1. spinel CdSc₂S₄, at the r2SCAN geometry: G0W0 and the Wannier-Mott model, for the lowest exciton, which may be dark or indirect (remark: with the binding by the Wannier–Mott model) theoretical optical gap 2.40 eV [experiment: optical gap = 2.3 eV (spinel, optical absorption)]
2. layered LiCoO2 in R-3m, on the r2SCAN+U structure: G0W0 and the Bethe-Salpeter equation, for the lowest exciton, which may be dark or indirect theoretical optical gap 1.50 eV
3. CsDyCdSe3 in Cmcm, on the r2SCAN+rVV10 structure: G0W0 and the Wannier-Mott model, for the lowest exciton, which may be dark or indirect (remark: with the binding by the Wannier–Mott model; 4f levels left out) theoretical optical gap 3.61 eV [experiment: band gap = 2.57 eV (single crystal, (010) face)]